* Sr2PtZn in R3m: r²SCAN conventional cell volume (hexagonal axes, 12 atoms) 397.8 Å³
* NaMnUSe4 in Imma: r2SCAN+rVV10 conventional cell volume (Z = 4) 717.9 Å³, volume per atom 25.64 Å³
* Co3Ni4Cu in P2/m: EAM (force field) conventional cell volume (Z = 1) 88.77 Å³
* Zr2MnFeIr2Al2 in P-4m2: r2SCAN+rVV10 (remark: doubtful) conventional cell volume 124.1 Å³, number of atoms in the cell 8